hexagonal Tl₃OAt (P6₃/mmc, No. 194) was studied in r2SCAN+rVV10, where its cell volume per atom equals 29.2 A^3/atom.
Within r²SCAN, orthorhombic Nb₂V₂PdIn (Cmm2, No. 35) (-0.8% [010] uniaxial strain) is found to have a unit-cell edge length a of 3.378 angstrom, a cell length b of 13.61 angstrom, a cell parameter along the c axis of 8.508 angstrom, a volumetric mass density of 8.643 g cm⁻³, an average nearest-neighbor distance ⟨d_NN⟩ of 2.660 angstrom and a distance from palladium to the closest atom in its first coordination shell of 2.677 angstrom.